Calculated properties

Q: What does HSE06 give for the (110) surface of hawleyite (CdS) (CdS termination above CdS, from the bulk band edges)?
A: The surface EA is 4.53 eV.
In experiments on CdS (P63mc), the surface electron affinity is 4.5 eV.

Q: What does r²SCAN+rVV10 give for orthorhombic GeI3Br4 (#38)?
A: The PDOS(EF) of germanium 4s orbitals per eV per atom of Ge is 0.001, the PDOS(EF) of germanium 4p orbitals per eV per atom of Ge is 0.00, the PDOS(EF) of iodine 5p orbitals per eV per atom of I is 0.16 and the PDOS(EF) of bromine 4p orbitals per eV per atom of Br is 0.001.

Task: estimate the r2SCAN result for cubic Nb2MoMn intermetallic (#225).
Answer: unscreened free-carrier plasma energy ħω_p 5.80 eV, lowest plasmon energy 11.15 eV, absorptance averaged over the solar spectrum in the opaque limit 37 %, luminous transmittance T_lum for a 10 nm thin film 13 % and ⟨ε2^inter⟩ (800–2500 nm) 45

Task: estimate the r2SCAN result for trigonal strontium zinc fluoride (SrZn2F6) (#162).
Answer: bulk elastic modulus 75 GPa

Q: What does HSE06 give for Se on Si's site next to a vacancy of Si in diamond cubic Si (Fd-3m)?
A: The binding energy for Fermi energy at the valence band edge (energy cost of separating the pair) is 1.68 eV, the binding energy for Fermi energy at mid-gap (energy cost of separating the pair) is 2.48 eV and the binding energy for neutral defects (energy cost of separating the pair) is 2.81 eV.

Q: What does DD-RSH-CAM give for Cl on O's site in tetragonal BaTiO3 (P4mm) (site 1b at 0.5 0.5 0.04) (remark: further charges may be stable; By its imaginary polar vibration the perfect crystal would distort at 0 K, and these numbers are for the undistorted form)?
A: The 0–0 transition energy for hole capture starting from charge state 0 is 3.21 eV, the relaxation energy for hole capture in charge state 0 is 0.86 eV, the average phonon energy ⟨ħω⟩ for hole trapping at a defect of charge 0 is 87 meV, the lower limit of the Huang-Rhys parameter for hole capture at q = 0 is 9.9, the classical hole capture barrier from the configuration coordinate diagram (initial charge 0) is 1.60 eV and the Eem (radiative h⁺ capture, initial charge 0) is 2.35 eV.

Task: estimate the PET-OMat-S (machine-learned potential) result for CrHfWN3 (P3m1) (on the lattice of CrTiWN3).
Answer: min. optical phonon freq. at Γ (imag. as negative) 112.8 1/cm

Q: What does PBEsol give for VRh (P2/m)?
A: The min. optical phonon freq. at Γ (imag. as negative) is 115.5 1/cm.